DFT results

With RPBE, we obtain for the (100) surface of CaLuTl2 [P4/mmm] (remark: on the LuTl side of (100), next to Ca, Lu and Tl) a RPBE activation energy for N2* dissociation of 0.23 eV and a DFT-RPBE energy of side-by-side N2 dissociation products of -1.51 eV. Calculations on Mg6Ti8N7 [P-31m] with r²SCAN yield a net magnetic moment μ of 0.0 μB per atom. With r²SCAN, we obtain for Pu2C3-type thorium sesquicarbide an incompressibility of 151 GPa. With r2SCAN + SOC, we obtain for electrons in InF3 [Pm-3m] a thermopower at 900 K for a doping level of 1e+18 cm⁻³ of -529 μV K⁻¹, a thermopower at 900 K for a doping level of 1e+19 cm⁻³ of -333 μV K⁻¹ and a thermopower at 900 K for a doping level of 1e+20 cm⁻³ of -151 μV K⁻¹. Calculations on amorphous Y0.9Ta0.1O1.6 on GaN with r2SCAN with hybrid band edges (remark: a learned potential made the glass) yield a valence band discontinuity (barrier for holes from GaN into Y0.9Ta0.1O1.6) of 1.193 eV. Calculations on tetragonal Al3 As1 P2 [#119] (carriers: electrons) with PBEsol, with HSE06's band energies (remark: not converged) yield a μe ∥ c in a uniaxial crystal of 550 cm2/V·s. With GW (G0W0@r2SCAN), we obtain for MgBi4O8 [P1] a calculated ε(lowest unoccupied) − ε(highest occupied) of 1.707 eV. Calculations on cubic Li1 Nb1 Rh1 Tl1 [#216] with PET-OMat-S (machine-learned potential) yield a lowest Γ-point phonon frequency excluding acoustic modes (imaginary reported as negative) of 146.1 cm⁻¹. With r2SCAN+U, we obtain for monoclinic Al2 Be2 Ge1 Ni1 O8 [#11] a volumetric mass density of 4.59 g/cm^3 and a ΔE vs. competing phases of 24 meV/atom. With r2SCAN+rVV10, we obtain for monoclinic As2 In1 Mg1 Rb1 [#12] an energy above hull (E_hull) of 12 meV/atom, an E_coh of 2.92 eV per atom and a volumetric mass density of 4.08 g/cm^3. Calculations on Ti2Ni9Cu [P4/mmm] with r²SCAN yield a Ti magnetic moment of -0.09 μB and a Cu magnetic moment of 0.06 μB. With r²SCAN, we obtain for triclinic N2 O1 Sr1 W1 [#1] (remark: signs depend on the cell's orientation) a piezoelectric strain constant d21 of -10.6 pC/N, a piezoelectric strain constant d22 of 18.9 pC/N, a piezoelectric strain constant d23 of -0.2 pC/N, a piezoelectric strain constant d24 of -42.9 pC/N, a piezoelectric strain constant d25 of -4.6 pC/N and a piezoelectric strain constant d26 of -5.4 pC/N. Calculations on La5Ru [C2/m] with r²SCAN yield an elastic modulus c44 of 8.2 GPa, an elastic modulus c55 of 17.9 GPa, an elastic modulus c66 of 17.2 GPa, an elastic modulus c15 of -2.9 GPa, an elastic modulus c25 of -7.1 GPa and an elastic modulus c35 of 5.4 GPa. Calculations on orthorhombic Fe2 Sc1 Si2 [#57] (at T = 300 K) with r²SCAN yield a single-grain lattice thermal conductivity κl (a axis, 100 nm grain) of 8.0 W/mK, a single-grain lattice thermal conductivity κl (b axis, 100 nm grain) of 9.0 W/mK and a lattice thermal conductivity along the c axis within a single 100 nm grain of 14 W/mK. Calculations on tetragonal Ag2 Au1 Ti1 [#139] with EAM (force field) yield a lowest Γ-point phonon frequency excluding acoustic modes (imaginary reported as negative) of 95.91 cm⁻¹. With r²SCAN, we obtain for tetragonal F6 Pa1 Rb2 [#136] a mn* parallel to the (001) plane of 0.65 m_0 and a conduction-band effective mass along c of 0.77 m_0. Calculations on trigonal Al1 As2 Ge1 Li1 Si6 [#156] with HSE06 yield a calculated direct band gap of 0.38 eV. Calculations on SrGaSi [I41md] with rSCAN (remark: doubtful: it includes the strain energy of another functional's geometry) yield a formation enthalpy of -0.5 eV per atom. Calculations on tetragonal Si3 Y5 [#140] with r²SCAN yield an average QTAIM charge of Y of 1.36 e and an average QTAIM charge of Si of -2.24 e. Calculations on cubic S1 Sc3 Se3 [#214] with r2SCAN, with independent particles yield a 365 nm k value of the film of 1.04 and a film RI at 365 nm of 2.59. Calculations on orthorhombic Nb1 Rh5 Ti6 [#71] with r²SCAN yield an average QTAIM charge of Ti of 1.35 e, an average QTAIM charge of Nb of -0.39 e and an average QTAIM charge of Rh of -1.54 e. With LAK, we obtain for orthorhombic Mo2 Pt1 Rh1 [#65] (+2.25% shear deformation between [100] and [010]) a calculated Eg of 0.0 eV. With optB86b-vdW, we obtain for Mo2RuNi [Pmm2] a volume per atom of 14 Å3/atom. Calculations on RbBa3O2 [Cmcm] with r²SCAN yield a volume per atom of 54 Å3/atom. Calculations on ZrTe2 (0001) on top of SnF3 (111) with r2SCAN+rVV10 yield a d_min (film–substrate) of 3.13 Å and an interface dipole (ID) of -0.46 eV. With r²SCAN, we obtain for triclinic Eu1 Na1 P2 S6 [#2] a saturation magnetization of 0.30 T and a spin polarization P at the Fermi energy of 94 %. Calculations on BeZn2Te3 [P3m1] (at 1 GPa) with r²SCAN yield a volume per atom of 26 Å3/atom. With HSE06 + SOC, we obtain for conduction-band electrons in orthorhombic Ca2 Na3 O6 Ta1 [#70] a thermopower at 900 K for a doping level of 1e+18 cm⁻³ of -728 μV K⁻¹, a thermopower at 900 K for a doping level of 1e+19 cm⁻³ of -530 μV K⁻¹, a thermopower at 900 K for a doping level of 1e+20 cm⁻³ of -334 μV K⁻¹ and a thermopower at 900 K for a doping level of 1e+21 cm⁻³ of -155 μV K⁻¹. Calculations on tetragonal Al1 Ni2 Pd1 [#123] (7.5 GPa) with HSE06 (remark: without LO-TO splitting) yield a highest-frequency Γ mode without LO–TO splitting of 318 cm⁻¹. With r²SCAN, we obtain for monoclinic Al2 Sr2 Zn3 [#12] an incompressibility of 46 GPa. Calculations on cubic Cr1 Mn1 Nb1 Ta1 [#216] with r²SCAN yield a tantalum 5d density of states at the Fermi energy per eV per tantalum atom of 0.24, a niobium 4d density of states at the Fermi energy per eV per niobium atom of 0.26, a chromium 3d density of states at the Fermi energy per eV per chromium atom of 0.74 and a manganese 3d density of states at the Fermi energy per eV per manganese atom of 0.48. Calculations on pyrite-type ruthenium dioxide with r²SCAN yield a net magnetic moment μ of 0.0 μB per atom.